Computed values

[DFT (LDA)] Cl2 I1 In1 Li2 [I-42m]: enthalpy of formation = -1.51 eV atom⁻¹
[optB86b-vdW] N1 Ra2 [R-3m]: enthalpy of formation = -0.38 eV atom⁻¹
[DFT-r2SCAN] pyrochlore Pu2Zr2O7: enthalpy of formation = -3.65 eV atom⁻¹
[PET-OMat-S (machine-learned potential)] Ni3 Pd1 Pt1 Zr1 [Cm], Cm order with 42% unlike pairs: enthalpy of formation = -0.47 eV atom⁻¹
[DFT-r2SCAN] Y4Ru2Pt [R-3m]: enthalpy of formation = -0.56 eV atom⁻¹
[DFT-PBEsol] Ag3 Al1 La2 [Fmmm]: enthalpy of formation = -0.31 eV atom⁻¹
[LAK] Ir4 Mg3 Zr1 [P4/mmm]: enthalpy of formation = -0.69 eV atom⁻¹
[DFT-r2SCAN] In4 Mg3 Sn4 [C2/m]: enthalpy of formation = -0.03 eV atom⁻¹